Simulation summary

When Sc6FeAs2 (P-62m) is calculated with r2SCAN, the DOS(EF) is 0.77 per eV per atom.
When K2TlRhF6 (Fm-3m) is calculated with r2SCAN, the E above hull is 74 meV/atom, the cohesive energy Ec is 3.78 eV atom⁻¹, the calculated density is 4.50 g cm⁻³ and the E_form (SOC) is -2.313 eV atom⁻¹.
We ran r2SCAN+SOC on hole transport in CsH2PO4 (P2_1) (remark: The holes are so heavy that they may hop rather than move in bands, which the calculation assumes) and found that its thermopower at 900 K for a doping level of 1e+18 cm⁻³ is 817 uV/K, its thermopower at 900 K for a doping level of 1e+19 cm⁻³ is 618 uV/K, its thermopower at 900 K for a doping level of 1e+20 cm⁻³ is 420 uV/K and its thermopower at 900 K for a doping level of 1e+21 cm⁻³ is 218 uV/K.
When Sc3Mg2In (P4/mmm) is calculated with r2SCAN, the Sc 3d PDOS at EF (states/eV/Sc atom) is 1.29, the In 5s PDOS at EF (states/eV/In atom) is 0.014 and the In 5p PDOS at EF (states/eV/In atom) is 0.25.
When C8H10K2N2Zn (C2/c) is calculated with r2SCAN+rVV10 (remark: without LO-TO splitting), the highest optical phonon frequency at Γ is 3529 1/cm.
We ran r2SCAN+rVV10 on BaIn3Bi4 (C2/m) and found that its ωp is 4.12 eV, its rms band velocity at the Fermi level is 7.08 ×10⁵ m/s, its figure of merit ρ0λ is 21.9 ×10⁻¹⁶ Ω m², its lowest free-carrier plasma energy is 3.27 eV, its highest plasma frequency ωp in any direction is 4.85 eV and its resistivity scaling figure of merit ρλ for the best axis is 16.7 ×10⁻¹⁶ Ω m².
When Tl2IrF6 (P-3m1) is calculated with r2SCAN, the thallium electric field gradient (Vzz) is 1.66 ×10²¹ V/m², the η of the EFG at Tl is 0.00, the fluorine electric field gradient (Vzz) is 16.3 ×10²¹ V/m² and the η of the EFG at F is 0.17.
When free carriers (electrons) in CuGaCOCl4 (P-1) is calculated with r2SCAN+SOC, the thermopower at 300 K for a doping level of 1e+18 cm⁻³ is -656 uV/K, the thermopower at 300 K for a doping level of 1e+19 cm⁻³ is -458 uV/K, the thermopower at 300 K for a doping level of 1e+20 cm⁻³ is -262 uV/K and the thermopower at 300 K for a doping level of 1e+21 cm⁻³ is -82 uV/K.
We ran r2SCAN on Sr5Ca3Si4 (Pm) and found that its 46 component of the elastic stiffness tensor in Voigt notation is -1.1 GPa.
We ran PET-OMat-S (machine-learned potential) on CsBiS2 (R-3m) and found that its min. optical phonon freq. at Γ (imag. as negative) is 40.33 1/cm.
We ran r2SCAN+SOC on Y2SnTe4 (C2/m) (remark: The undoped crystal's own electrons and holes change the coefficient by 10 μV/K or more up to 10¹⁸ per cm³ at 600 K and up to 10¹⁹ at 900 K, and the second set's often at heavier doping and lower temperature too. Those values, of which some even have their sign reversed, hang on the gap, and on giving electrons and holes the same relaxation time. r2SCAN usually makes a gap too narrow. HSE06 gives these bands a gap of 0.77 eV) and found that its undoped electrical conductivity over relaxation time at 300 K is 4.6e-05 ×10¹⁸ per Ω m s, its undoped electrical conductivity over relaxation time at 600 K is 0.030 ×10¹⁸ per Ω m s and its undoped electrical conductivity over relaxation time at 900 K is 0.33 ×10¹⁸ per Ω m s.
We ran r2SCAN+U and HSE06 on LaFeGe2O7 (P2_1/c) and found that its frequency ω of the strongest infrared-active mode is 689 1/cm, its intensity of the strongest infrared line is 1180 km/mol, its total integrated IR intensity is 8579 km/mol and its ωLO,max is 879 1/cm.
We ran r2SCAN+rVV10 on Gd2GeAt2 (R-3m) and found that its energy separation to the next valence band of the same spin is 0.00 eV.
When Mg6Se5S (C2/m) is calculated with HSE06, the theoretical minimum direct band gap is 2.91 eV.
We ran r2SCAN on HfRhIrIn (F-43m) and found that its Hf 5d PDOS at EF (states/eV/Hf atom) is 0.42, its Rh 4d PDOS at EF (states/eV/Rh atom) is 1.14, its Ir 5d PDOS at EF (states/eV/Ir atom) is 0.70, its In 5s PDOS at EF (states/eV/In atom) is 0.037 and its In 5p PDOS at EF (states/eV/In atom) is 0.30.
When a gallium arsenide/ZnSe0.75Te0.25 heterostructure on GaAs(110) is calculated with HSE06+SOC (remark: this method failed a lab check: barrier for electrons), the band offset CBM(ZnSe0.75Te0.25) − CBM(GaAs) is 0.168 eV.